{"formula": "trigonal ScInN2", "sg": "P3m1", "xc": "rev-vdW-DF2", "C33 [GPa]": 161.2, "C44 [GPa]": 46.03, "Poisson's ratio (Voigt–Reuss–Hill average)": 0.343, "longitudinal wave speed c_L in a polycrystal [km s⁻¹]": 6.158, "aggregate shear-wave velocity V_S [km s⁻¹]": 3.012, "elastic Debye temperature θ_D [K]": 406.7}
{"formula": "orthorhombic Sn3GeO8", "sg": "Immm", "case": "neutral oxygen vacancy (site 2 of 3), 24-atom cell, from the pure elements", "xc": "DFT-PBE", "defect formation energy [eV]": 3.6}
{"formula": "rhombohedral BaAgFeIrO6", "sg": "R3", "xc": "r2SCAN+U", "formation energy from the elements [eV/atom]": -1.4}
{"formula": "tetragonal Ga2AlN3", "sg": "I-4m2", "case": "+0.5% biaxial strain in the (001) plane", "xc": "PET-MAD-S 1.6 (machine-learned potential)", "E(ε) − E(0) [meV atom⁻¹]": 0.473, "direction-averaged in-plane stress σ_ip (positive for tension) [GPa]": 1.363}
{"formula": "CsLuS2", "sg": "R-3m", "xc": "r2SCANh", "volume [Å³ per atom]": 28}
{"formula": "Sc2CoCu", "sg": "P4/mmm", "xc": "r2SCAN+rVV10", "remark": "the magnetic order is undecided", "total magnetic moment per atom [μB per atom]": 0.0}
{"formula": "zincblende BAs", "case": "+2.4% biaxial strain in the (110) plane, other dimensions held", "xc": "PBE0@PBE", "theoretical minimum direct band gap [eV]": 4.323, "experiment": "unstrained BAs (F-43m): smallest direct gap = 4.12 eV (298 K, ellipsometry)"}
{"formula": "orthorhombic WVC2", "sg": "Pmm2", "xc": "DFT-r2SCAN", "compression modulus [GPa]": 338}